DFT results

## Sr2PtTeO6 in C2/m
r2SCAN shifted to the HSE06 gap results
photon energy at which the direct absorption coefficient reaches 1 μm⁻¹: 3.85 eV
theoretical absorption edge offset above E_g: 0.61 eV
photon energy at which the direct absorption coefficient reaches 10 μm⁻¹: 4.53 eV
optical absorption coefficient for vertical transitions at a wavelength of 589 nm: 0.00 per μm
limiting efficiency of a 0.5-micrometre-thick solar cell based on the direct absorption spectrum: 0.5 %

## NbZrVS6 in P3m1
LDA results
remark: doubtful: it includes the strain energy of another functional's geometry
formation energy per atom: -1.24 eV/atom

## ThIrGa in P-62m
r2SCAN results
bulk modulus: 141 GPa

## HfPd6Al in P4/mmm
r2SCAN results
bulk modulus: 187 GPa

## cesium tetrabromocadmate in P21/c
r2SCAN and r2SCAN+rVV10 results
remark: has imaginary modes
maximum polar LO phonon wavenumber: 207 1/cm

## UO2Cl in Cmcm
r2SCAN+rVV10 results
largest magnetic moment from the spin density integrated over an atomic sphere: 0.86 μB

## Mg3SeS2 in Immm, vacancy on the Se sublattice (V_Se)
r2SCAN with HSE06 band edges results
remark: further charges may be stable
free-to-bound emission linewidth at room temperature (hole capture in charge state +1): 0.51 eV

## amorphous Sn0.52Hf0.2Ga0.14W0.14O2.07
r2SCAN+rVV10 results
remark: a learned potential made the glass
mass per unit volume: 6.877 g cm⁻³
elastic modulus: 114 GPa
avg. CN of cations: 5.69
average distance between bonded atoms: 2.027 angstrom
ΔE_f: -2.22 eV/atom

## LiGa(NH2)4 in P21
r2SCAN+rVV10 results
mean atomic volume: 8.5 Å³ per atom

## BaCaSnF8 in Cm
r2SCAN results
average nearest-neighbor distance around Ca (CN = 8): 2.430 angstrom
average nearest-neighbor distance around Ba (CN = 8): 2.650 angstrom

## La6RhTe2 in P-62m
r2SCAN+rVV10 results
minimum lanthanum–rhodium bond distance d_min: 2.93 angstrom
minimum lanthanum–tellurium bond distance d_min: 3.34 angstrom

## ferroelectric LiTaO3 in R3c, Ti on Ta's site
HSE06 results
(-/2-) defect level above the top of the valence band: 4.70 eV
(-/2-) defect level below the bottom of the conduction band: 0.71 eV

## MgCd3SeSTe2 in Cm
GW (G0W0 from r2SCAN) results
theoretical energy gap: 1.96 eV

## VSi4 in Im-3m
TASK results
DOS near E_F (about ±0.2 eV): 0.431 states/eV per atom

## lanthanum tantalate in P2/c
r2SCAN results
remark: doubtful: it includes the strain energy of another functional's geometry
formation energy per atom: -3.56 eV/atom

## amorphous As28Ge20Se28Te24
r2SCAN+rVV10 results
remark: a learned potential made the glass
mass per unit volume: 4.808 g cm⁻³
elastic modulus: 18.989 GPa
mean coordination: 2.697
average distance between bonded atoms: 2.511 angstrom
ΔE_f: -0.013 eV/atom

## CuInSn in P4/nmm
HSE06 results
DOS near E_F (about ±0.2 eV): 0.335 states/eV per atom

## Y2ZnAl3 in Fmmm
r2SCAN, harmonic results
r2SCAN maximum zone-center phonon frequency without the nonanalytic correction: 371 1/cm
phonon ω_min (r2SCAN, negative if imaginary, else 0): -63 1/cm
lowest zone-center optical phonon frequency from r2SCAN (imaginary modes shown as negative): -22 1/cm
maximum phonon frequency (r2SCAN): 378 1/cm
ω_min at cell-doubling q-points (r2SCAN, negative if imaginary): -63 1/cm

## BaSr2CuF8 in P-1
r2SCAN results
formation energy per atom: -3.57 eV/atom

## CaAlTiN3 in Cc, temperature: 300
r2SCAN results
LTC in the direction of easiest heat flow at room temperature from the phonon Boltzmann equation at the r2SCAN level: 18.23 W/m·K
average lattice thermal conductivity κ_L at room temperature without isotope scattering (Boltzmann transport equation, r2SCAN): 16.34 W/m·K
4ph scattering rate Γ_4ph normalised by the total rate for heat-carrying modes at room temperature (BTE with r2SCAN force constants): 3.6 %
thermal-conductivity-weighted median phonon mean free path at room temperature from r2SCAN BTE calculations: 90.9 nm
lattice contribution to the thermal conductivity along a at room temperature (Boltzmann transport, r2SCAN functional): 14.79 W/m·K
κ_lat,b (300 K, BTE, r2SCAN): 15.50 W/m·K

## TiNb3O6 in R-3
r2SCAN+U results
thermal pressure coefficient along the a axis at room temperature: 2.3 MPa/K
b-axis thermal pressure coefficient at room temperature: 2.3 MPa/K
∂P_c/∂T at constant strain at room temperature: 2.3 MPa/K

## La5Sc4 in I4/mmm
r2SCAN results
density of states at the Fermi energy: 1.36 per eV per atom

## TlFeI3 in Pnma
r2SCAN+U+rVV10 results
Fe-projected spin moment magnitude from a calculation with spin-orbit coupling: 3.62 μB

## α-quartz silica, Br hopping between interstitial positions, singly positive
RPA+ on HSE06's orbitals results
remark: this method missed its lab check
migration barrier along [0 0 1]: 0.45 eV

## HfPt6Ga in P4/mmm, neutral Pt vacancy (next to 4 Ga and 8 Pt), 32-atom cell, from the pure elements
rev-vdW-DF2 results
remark: doubtful: it includes the strain energy of another functional's geometry
E_f: 1.30 eV

## CsBa(CO3)2 in C2/c
r2SCAN results
plasma frequency ω_p: 0.58 eV
root-mean-square Fermi velocity: 0.63 ×10⁵ m/s
resistivity–mean free path product (ρλ): 102 ×10⁻¹⁶ Ω m²
minimum plasma frequency: 0.44 eV
largest principal plasma frequency: 0.66 eV
best-axis ρλ: 76.5 ×10⁻¹⁶ Ω m²

## Al2Fe25 in I4/mmm, middle pair
HSE12s results
remark: doubtful: it includes the strain energy of another functional's geometry
E_int of the pair (< 0 for attraction): 76.10 eV

## Sc2NiPtC in P4/mmm, neutral vacancy on the C sublattice (V_C), C-rich
r2SCAN results
E_f: 0.23 eV

## Pt (111) coating on CaCO3 (10−14) (calcite type)
r2SCAN+rVV10 with HSE06 band edges results
n-type Schottky barrier: 4.42 eV

## Zn3O(SO4)2 in P21/m, In on Zn's site, site 2a at 0 0 0, in the growth that favours it most
r2SCAN with HSE06 band edges results
formation energy in the +1 charge state with the Fermi level at the valence band maximum: -2.21 eV
formation energy in the 0 charge state with the Fermi level at the valence band maximum: 2.55 eV
formation energy in the -1 charge state with the Fermi level at the valence band maximum: 6.44 eV

## titanite-type CaGe2O5 in C2/c, at 600 K
r2SCAN results
upper cut-off frequency enclosing 50% of the integrated spectral thermal conductivity κ(ω): 80 1/cm
upper cut-off frequency enclosing 90% of the integrated spectral thermal conductivity κ(ω): 288 1/cm

## RbLiZn2O3 in P42/mnm, n-type conduction
HSE06 with spin–orbit coupling results
Seebeck coefficient S at room temperature and doping concentration 1e+18 cm⁻³: -356 μV/K
Seebeck coefficient S at room temperature and doping concentration 1e+19 cm⁻³: -171 μV/K
Seebeck coefficient S at room temperature and doping concentration 1e+20 cm⁻³: -48 μV/K